crystal	functional	result
Fm-3m Ag(111) on P-3m1 Pd3P2S8(0001)	r²SCAN+rVV10	shortest interfacial contact distance 2.52 Å; interface dipole -0.49 eV
Cr2AlC(0001) [P6_3/mmc]/InGaP2(100) [P-4m2] [zincblende (110)] junction	r²SCAN+rVV10	shortest interfacial contact distance 2.21 Å; interface dipole 0.02 eV
R-3m MoB2(10-14) on Fm-3m CaS(100)	r²SCAN+rVV10	shortest interfacial contact distance 2.59 Å; interface dipole 1.61 eV
P-4m2 InGaP2(001) [zincblende (100)] on Pmc21 InGaN2(100) [wurtzite (11-20)]	r²SCAN+rVV10	shortest interfacial contact distance 1.90 Å
C(111) [Fd-3m]/GaN(111)A [F-43m] junction, fit 2	r²SCAN+rVV10	shortest interfacial contact distance 1.62 Å
Ta2N(10-10) [P-31m]/4H SiC(11-20) junction	r²SCAN+rVV10	shortest interfacial contact distance 1.90 Å; interface dipole -0.731 eV
Lu(10-10) [P6_3/mmc]/GeAsSe(001) [Pnna] junction	r²SCAN+rVV10	shortest interfacial contact distance 2.66 Å; interface dipole -1.41 eV
TiSb2(101) [I4/mcm]/NaI(100) [Fm-3m] junction	r²SCAN+rVV10	shortest interfacial contact distance 3.02 Å; interface dipole 0.928 eV
PtGe(101) [Pnma]/Ca3PN(110) [Pm-3m] junction	r²SCAN+rVV10	shortest interfacial contact distance 1.82 Å; interface dipole 2.96 eV
Ti2AlN(0001) [P6_3/mmc]/MgGeP2(100) [I-42d] junction	r²SCAN+rVV10	shortest interfacial contact distance 2.34 Å; interface dipole -0.49 eV
Pm-3m NiAl(110) on P4/nmm BiOF(001)	r²SCAN+rVV10	shortest interfacial contact distance 1.90 Å; interface dipole 1.32 eV
Fd-3m NdPt2(100) on I-42d ZnSnAs2(100)	r²SCAN+rVV10	shortest interfacial contact distance 2.56 Å
Pm-3m ScAl3(110) on P42/mnm MgH2(110), fit 4	r²SCAN+rVV10	shortest interfacial contact distance 1.95 Å; interface dipole 0.414 eV
Re(0001) [P6_3/mmc]/BiI3(0001) [R-3] junction	r²SCAN+rVV10	shortest interfacial contact distance 2.77 Å
Fm-3m TiN(100) on I-4 ZnIn2Se4(100)	r²SCAN+rVV10	shortest interfacial contact distance 2.50 Å; interface dipole -2.78 eV
PdCoO2(0001) [R-3m]/Rb2TeCl6(111) [Fm-3m] junction	r²SCAN+rVV10	shortest interfacial contact distance 2.30 Å; interface dipole 0.08 eV
Mg(0001) [P6_3/mmc]/Ca3PN(110) [Pm-3m] junction	r²SCAN+rVV10	shortest interfacial contact distance 2.07 Å; interface dipole 1.88 eV
PrMg(111) [Pm-3m]/Sr3V2O8(0001) [R-3m] junction	r²SCAN+rVV10	shortest interfacial contact distance 2.01 Å; interface dipole 2.73 eV
TiN(100) [Fm-3m]/Sm2O2Te(103) [I4/mmm] junction	r²SCAN+rVV10	shortest interfacial contact distance 2.05 Å; interface dipole -0.192 eV
Ti3SiC2(0001) [P6_3/mmc]/Ar(100) [Fm-3m] junction	r²SCAN+rVV10	shortest interfacial contact distance 3.85 Å; interface dipole 0.13 eV
AuZn(100) [Pm-3m]/BaHCl(001) [P4/nmm] junction	r²SCAN+rVV10	shortest interfacial contact distance 2.51 Å; interface dipole 0.70 eV
MoC(10-10) [P-6m2]/LaYO3(100) [Pnma] junction	r²SCAN+rVV10	shortest interfacial contact distance 1.41 Å; interface dipole 2.25 eV
R-3c Ni3C(01-12) on Fm-3m Li3Sb(110), fit 2	r²SCAN+rVV10	shortest interfacial contact distance 2.42 Å; interface dipole 0.496 eV